Simulation summary

CaV4O9 (space group P4/n) by r²SCAN+U (remark: without scattering by spins) → r2SCAN+U phonon thermal conductivity in the a direction at 300 K from Boltzmann transport theory 10.36 W/m·K, κ_lat,b (300 K, BTE, r²SCAN+U) 10.36 W/m·K, phonon thermal conductivity in the c direction at 300 K from the BTE with r2SCAN+U force constants 4.39 W/m·K, lattice thermal conductivity along the most conductive direction at 300 K (BTE, r2SCAN+U) 10.36 W/m·K, directionally averaged isotopically pure lattice thermal conductivity κ_lat at 300 K from the Boltzmann transport equation with r²SCAN+U 8.43 W/m·K